DFT-PBEsol run on Ti4GeB4N (space group P63/mmc) finished: electrical resistivity of a square nanowire 8 nm wide at 300 K = 49.5 μΩ-cm